formula & space group & theory & permittivity at 633 nm (ε1) & permittivity at 633 nm (ε2) \\
\hline
AlGa₆Mg & No. 123 & DFT (r2SCAN) & -22 & 50 \\
Zn₂RhNb & No. 216 & DFT (r2SCAN) & -5.6 & 62 \\
AlZnMgY & No. 216 & DFT (r2SCAN) & 8.5 & 15 \\
W₃Ta₅ & No. 123 & DFT (r2SCAN) & 1.7 & 20 \\